NaBaPuCl6 (P-31c); r2SCAN+U; net magnetization 0.20 T
S27 Sb17 (P1, No. 1); r2SCAN+rVV10; net magnetization 0.010 T; spin polarization P at the Fermi energy 10 %
Ga1 Mn3 Pd12 (P4/mmm, No. 123); DFT (r2SCAN); net magnetization 0.73 T; spin polarization P at the Fermi energy -25 %
SrIrCu (Imma); DFT (r2SCAN); net magnetization 0.071 T; spin polarization P at the Fermi energy 18 %
Ga4 Ir5 Ni1 (P4/mmm, No. 123); DFT (r2SCAN); net magnetization 0.14 T; spin polarization P at the Fermi energy -41 %
La1 Rh1 Y2 (Cmcm, No. 63); DFT (r2SCAN); net magnetization 0.080 T; spin polarization P at the Fermi energy 9 %
Co1 Sc6 Sn2 (P-62m, No. 189); DFT (r2SCAN); net magnetization 0.17 T; spin polarization P at the Fermi energy 43 %
Cl9 Cs3 Li2 Pu1 (P-3m1, No. 164); r2SCAN+U; net magnetization 0.10 T